Calculated properties

At the r2SCAN meta-GGA level, Co3C in Pnma shows an E above hull of 234 meV/atom, a cohesion energy of 5.21 eV/atom, a DOS at the Fermi level of 0.82 per eV per atom, a Sommerfeld parameter γ from the bare DOS at EF of 7.76 mJ/(mol K²) and a density of 8.69 g cm⁻³. In experiments on it, the density is 8.07 g/cm³ (X-ray density).
According to r2SCAN meta-GGA, Ba6Pt3Au in P21/m has an E above hull of 18 meV/atom, a cohesion energy of 4.02 eV/atom, a DOS at the Fermi level of 0.61 per eV per atom, a Sommerfeld parameter γ from the bare DOS at EF of 14.4 mJ/(mol K²), a density of 7.09 g cm⁻³ and a spin-orbit-corrected formation energy per atom of -0.705 eV/atom.
According to r2SCAN meta-GGA, ZnRh5Mg6 in Immm has an E above hull of 0.0 meV/atom, a cohesion energy of 3.72 eV/atom, a DOS at the Fermi level of 0.34 per eV per atom, a Sommerfeld parameter γ from the bare DOS at EF of 9.5 mJ/(mol K²) and a density of 6.71 g cm⁻³.
At the r2SCAN meta-GGA level, Ca3Pd4Al4 in I-43m shows an E above hull of 73 meV/atom, a cohesion energy of 4.09 eV/atom, a DOS at the Fermi level of 0.49 per eV per atom, a Sommerfeld parameter γ from the bare DOS at EF of 12.8 mJ/(mol K²) and a density of 4.72 g cm⁻³.
According to r2SCAN meta-GGA, B19 PtMo has an E above hull of 0.0 meV/atom, a cohesion energy of 6.00 eV/atom, a DOS at the Fermi level of 0.69 per eV per atom, a Sommerfeld parameter γ from the bare DOS at EF of 3.26 mJ/(mol K²), a density of 15.98 g cm⁻³ and a spin-orbit-corrected formation energy per atom of -0.344 eV/atom. Experiment gives PtMo (phase not stated) a density of 15.7 g/cm³ (approximate).
According to r2SCAN meta-GGA, Sc2MgRh2 in P4/mbm has an E above hull of 95 meV/atom, a cohesion energy of 4.89 eV/atom, a DOS at the Fermi level of 0.35 per eV per atom, a Sommerfeld parameter γ from the bare DOS at EF of 4.15 mJ/(mol K²) and a density of 5.89 g cm⁻³.
According to r2SCAN meta-GGA, In2TaTi3 in P-3m1 has an E above hull of 19 meV/atom, a cohesion energy of 4.66 eV/atom, a DOS at the Fermi level of 0.71 per eV per atom, a Sommerfeld parameter γ from the bare DOS at EF of 10.08 mJ/(mol K²), a density of 8.38 g cm⁻³ and a spin-orbit-corrected formation energy per atom of -0.191 eV/atom.
At the r2SCAN meta-GGA level, PtRh6Mo2 in Fmmm shows an E above hull of 72 meV/atom, a cohesion energy of 5.69 eV/atom, a DOS at the Fermi level of 0.95 per eV per atom, a Sommerfeld parameter γ from the bare DOS at EF of 20.16 mJ/(mol K²), a density of 13.01 g cm⁻³ and a spin-orbit-corrected formation energy per atom of -0.183 eV/atom.
According to r2SCAN meta-GGA, Ga9In2Ag in P4/mmm has an E above hull of 137 meV/atom, a cohesion energy of 2.65 eV/atom, a DOS at the Fermi level of 0.38 per eV per atom, a Sommerfeld parameter γ from the bare DOS at EF of 10.8 mJ/(mol K²) and a density of 6.78 g cm⁻³.
According to r2SCAN meta-GGA, Sc2NiGe2 in P4/mbm has an E above hull of 93 meV/atom, a cohesion energy of 4.87 eV/atom, a DOS at the Fermi level of 0.45 per eV per atom, a Sommerfeld parameter γ from the bare DOS at EF of 5.35 mJ/(mol K²) and a density of 5.80 g cm⁻³.
According to r2SCAN meta-GGA, In3Tm5 in P63/mcm has an E above hull of 14 meV/atom, a DOS at the Fermi level of 1.09 per eV per atom, a Sommerfeld parameter γ from the bare DOS at EF of 20.64 mJ/(mol K²) and a density of 8.95 g cm⁻³.
According to r2SCAN+rVV10, PdBaAs in P-6m2 has an E above hull of 0.0 meV/atom, a cohesion energy of 4.31 eV/atom, a DOS at the Fermi level of 0.49 per eV per atom, a Sommerfeld parameter γ from the bare DOS at EF of 3.45 mJ/(mol K²) and a density of 6.84 g cm⁻³.
At the r2SCAN meta-GGA level, Zn2Mg4Ca in R-3m shows an E above hull of 50 meV/atom, a cohesion energy of 1.79 eV/atom, a DOS at the Fermi level of 0.47 per eV per atom, a Sommerfeld parameter γ from the bare DOS at EF of 7.77 mJ/(mol K²) and a density of 2.85 g cm⁻³.
At the r2SCAN meta-GGA level, Ni9ScSb2 in P4/mmm shows an E above hull of 92 meV/atom, a cohesion energy of 4.45 eV/atom, a DOS at the Fermi level of 0.36 per eV per atom, a Sommerfeld parameter γ from the bare DOS at EF of 10.3 mJ/(mol K²), a density of 9.05 g cm⁻³ and a spin-orbit-corrected formation energy per atom of -0.195 eV/atom.
At the r2SCAN meta-GGA level, Zn6AgPd in P-6m2 shows an E above hull of 31 meV/atom, a cohesion energy of 2.16 eV/atom, a DOS at the Fermi level of 0.26 per eV per atom, a Sommerfeld parameter γ from the bare DOS at EF of 4.96 mJ/(mol K²) and a density of 8.80 g cm⁻³.
According to r2SCAN+rVV10, AuCa6Sb2 in P-62m has an E above hull of 19 meV/atom, a cohesion energy of 3.42 eV/atom, a DOS at the Fermi level of 0.14 per eV per atom, a Sommerfeld parameter γ from the bare DOS at EF of 2.88 mJ/(mol K²), a density of 4.19 g cm⁻³ and a spin-orbit-corrected formation energy per atom of -0.908 eV/atom.